Task: estimate the DFT-r2SCAN result for Mg1 O4 Pd3 [Pm3̄n, #223].
Answer: volume of the conventional unit cell (Z = 2) 184.3 Å³

Q: What does DFT-PBEsol give for Hf1 Pb2 Se4 [I4/mmm, #139]?
A: The volume of the conventional unit cell is 393.0 Å³, the number of formula units Z is 2 and the volume per atom is 28.07 Å³.

Q: What does DFT-PBEsol give for Sr2CoZnO2S2 [P3m1]?
A: The volume of the conventional unit cell is 145.9 Å³, the number of atoms in the cell is 8 and the volume per atom is 18.24 Å³.

Q: What does r2SCAN+rVV10 give for As1 Br1 S1 [P2₁/c, #14]?
A: The volume of the conventional unit cell is 311.6 Å³ and the number of formula units Z is 4.

Task: estimate the DFT-PBE result for O4 Sn1 Zr1 [Pmn2₁, #31].
Answer: volume of the conventional unit cell (12 atoms) 154.4 Å³

Task: estimate the HSE06+D3(BJ) result for Br7 I1 Mg2 V2 [Cm, #8] (remark: not the ground state).
Answer: volume of the conventional unit cell 621.1 Å³, number of formula units Z 2 and volume per atom 25.88 Å³

Task: estimate the r2SCAN+D4 result for Al4 Cd1 P4 S1 [R3m, #160].
Answer: volume of the conventional unit cell (hexagonal axes, Z = 3) 633.2 Å³

Task: estimate the DFT-r2SCAN result for AgNO3·H2O [C2].
Answer: volume of the conventional unit cell (Z = 4) 369.0 Å³